Compound & Space group & Case & Method & Remark & Result \\
\hline
Rb3MnGe2Br9 & P-3m1 & - & r2SCAN+U+rVV10 & - & heat of formation -1.29 eV/atom \\
Ba$_{3}$Se$_{2}$Te & P-3m1 & - & LDA & - & lowest optical phonon frequency at Γ (imaginary shown as negative) 61.34 cm-1 \\
ZnC2O4 & P21/c & Cl on O's site, site 4e at 0.2 0.2 0.82 & DD-RSH-CAM & - & (0/+) donor level above the valence band 4.82 eV; donor ionization energy (0/+) 2.96 eV; acceptor ionization energy (-/0) 6.39 eV; (-/0) acceptor level below the conduction band 1.39 eV \\
Co$_{3}$Ni & R-3m & - & r²SCAN & - & wavelength at the reflectance minimum 500 nm; reflectance R(λ$_{dip}$) 59 % \\
CdMg$_{4}$S$_{6}$Zn & C2/m & - & PET-OMAD-S (machine-learned potential) & - & cell volume per atom 17.5 Å³ per atom \\
Gd$_{5}$O$_{12}$Y$_{3}$(111) & I2$_{1}$2$_{1}$2$_{1}$ & - & r²SCAN & with the NH3 split & adsorption energy E$_{ads}$ of NH$_{3}$ on a surface metal or metalloid cation -1.29 eV \\
alpha-quartz SiO2 & P3221 & Ga on Si's site next to interstitial Cu & PBE0 & the host may rearrange around Ga_Si–Cu_i(-2); the host may rearrange around Cu_i(-1) & pair binding energy (energy cost of separating the pair) for Ga$_\text{Si}^{-}$ + Cu$_\text{i}^{-}$ → (Ga$_\text{Si}$–Cu$_\text{i}$)$^{2-}$ -0.23 eV \\
Fr2TaBr6 & Fm-3m & - & r2SCAN+rVV10 & - & E$_{hull}$ 0.0 meV per atom; density 5.82 g/cm3; formation enthalpy with spin-orbit coupling -1.541 eV/atom \\